First-principles data

We ran r²SCAN on orthorhombic CaSc2S4 in Pnma and found that its effective mass of electrons is 0.70 m_e.
We ran r²SCAN+rVV10 on orthorhombic RbDy2Cl7 in Pnma and found that its effective mass of electrons is 1.40 m_e.
We ran LDA on Rb3YI6 in R-3 (remark: doubtful) and found that its effective mass of electrons is 1.19 m_e.
We ran r²SCAN on orthorhombic SrNpO3 in Imma and found that its effective mass of electrons is 3.60 m_e.
When monoclinic NiV2O6·4H2O in C2/c is calculated with r²SCAN+U, the effective mass of electrons is 9.10 m_e.
We ran optPBE-vdW on gamma-Ba4Ta2O9 in P6_3/m (at 8 GPa) (remark: doubtful) and found that its effective mass of electrons is 2.62 m_e.
We ran r²SCAN on monoclinic CsK2TlCl4 in P2/m (+1.5% biaxial strain in the (010) plane) and found that its effective mass of electrons is 0.72 m_e.
We ran r²SCAN+rVV10 on rhombohedral Cs4ErY3Se8 in R-3m and found that its effective mass of electrons is 0.48 m_e.
When orthorhombic Sr3CrP3 in Cmce is calculated with r²SCAN+rVV10, the effective mass of electrons is 2.00 m_e.
When orthorhombic C4H6AgN3 in Pna2_1 is calculated with r²SCAN+rVV10, the effective mass of electrons is 1.20 m_e.
When orthorhombic Cd2BiPSe6 in Cmc2_1 is calculated with LDA, the effective mass of electrons is 0.69 m_e.
We ran r²SCAN+rVV10 on tetragonal Sr5PoSe4 in I4/m and found that its effective mass of electrons is 0.39 m_e.
When Sr2CuWO6 in C2/m is calculated with r²SCAN, the effective mass of electrons is 4.10 m_e.
We ran GGA-PBEsol on rhombohedral Na2CaSnBr6 in R3 (remark: doubtful) and found that its effective mass of electrons is 1.19 m_e.
We ran rev-vdW-DF2 on orthorhombic CdSb2 in Pna2_1 and found that its effective mass of electrons is 0.11 m_e.
We ran TASK on monoclinic InPS3 in C2/m and found that its effective mass of electrons is 0.47 m_e.